Calculated properties

1. InAg2F5 [Cmcm]: r2SCAN + spin-orbit coupling (remark: The undoped crystal's own electrons and holes change the coefficient by 10 μV/K or more up to 10¹⁸ per cm³ at 900 K, and the second set's often at heavier doping and lower temperature too. Those values hang on the gap, and on giving electrons and holes the same relaxation time. r2SCAN usually makes a gap too narrow. HSE06 gives these bands a gap of 2.95 eV; The holes are so heavy that they may hop rather than move in bands, which the calculation assumes) undoped Seebeck coefficient (900 K) -786 μV/K
2. BaCa2Bi2 [P-3m1]: r2SCAN + spin-orbit coupling (remark: The undoped crystal's own electrons and holes change the coefficient by 10 μV/K or more up to 10¹⁸ per cm³ at 900 K, and the second set's often at heavier doping and lower temperature too. Those values hang on the gap, and on giving electrons and holes the same relaxation time. r2SCAN usually makes a gap too narrow. HSE06 gives these bands a gap of 1.18 eV) undoped Seebeck coefficient (a, 600 K) -613 μV/K, undoped Seebeck coefficient (a, 900 K) -450 μV/K, undoped Seebeck coefficient (c, 600 K) 4 μV/K, undoped Seebeck coefficient (c, 900 K) -190 μV/K
3. PdNdAs [P6_3/mmc]: DFT-HSE06 undoped Seebeck coefficient (300 K) -12 μV/K, undoped Seebeck coefficient (600 K) -14 μV/K, undoped Seebeck coefficient (900 K) -12 μV/K
4. AgBaP [P6_3/mmc]: r2SCAN + spin-orbit coupling (remark: The undoped crystal's own electrons and holes change the coefficient by 10 μV/K or more up to 10¹⁸ per cm³ at 600 K and up to 10¹⁹ at 900 K, and the second set's often at heavier doping and lower temperature too. Those values hang on the gap, and on giving electrons and holes the same relaxation time. r2SCAN usually makes a gap too narrow. HSE06 gives these bands a gap of 0.74 eV) undoped Seebeck coefficient (a, 300 K) 304 μV/K, undoped Seebeck coefficient (a, 600 K) 178 μV/K, undoped Seebeck coefficient (a, 900 K) 123 μV/K, undoped Seebeck coefficient (c, 600 K) -48 μV/K
5. In5AgSe8 [P-42m]: HSE06 + spin-orbit coupling undoped Seebeck coefficient (900 K) -476 μV/K
6. rock-salt InN [Fm-3m]: HSE06 + spin-orbit coupling undoped Seebeck coefficient (600 K) -387 μV/K, undoped Seebeck coefficient (900 K) -213 μV/K
7. In3Y2LaTe6 [C2/m]: r2SCAN + spin-orbit coupling (remark: The undoped crystal's own electrons and holes change the coefficient by 10 μV/K or more up to 10¹⁸ per cm³ at 300 K, up to 10¹⁹ at 600 K and up to 10¹⁹ at 900 K, and the second set's often at heavier doping and lower temperature too. Those values hang on the gap, and on giving electrons and holes the same relaxation time. r2SCAN usually makes a gap too narrow. HSE06 gives these bands a gap of 0.28 eV) undoped Seebeck coefficient (best conducting, 300 K) 4 μV/K, undoped Seebeck coefficient (best conducting, 600 K) -7 μV/K, undoped Seebeck coefficient (best conducting, 900 K) 0 μV/K, undoped Seebeck coefficient (second, 300 K) 293 μV/K, undoped Seebeck coefficient (second, 600 K) 186 μV/K, undoped Seebeck coefficient (second, 900 K) -1 μV/K
8. ordered Sr0.5Ca1.5Si [Pmc2_1]: r2SCAN + spin-orbit coupling (remark: The undoped crystal's own electrons and holes change the coefficient by 10 μV/K or more up to 10¹⁸ per cm³ at 600 K and up to 10¹⁹ at 900 K, and the second set's often at heavier doping and lower temperature too. Those values, of which some even have their sign reversed, hang on the gap, and on giving electrons and holes the same relaxation time. r2SCAN usually makes a gap too narrow. HSE06 gives these bands a gap of 0.81 eV) undoped Seebeck coefficient (a, 600 K) -512 μV/K, undoped Seebeck coefficient (a, 900 K) -350 μV/K, undoped Seebeck coefficient (b, 600 K) -494 μV/K, undoped Seebeck coefficient (b, 900 K) -389 μV/K, undoped Seebeck coefficient (c, 600 K) 226 μV/K, undoped Seebeck coefficient (c, 900 K) 45 μV/K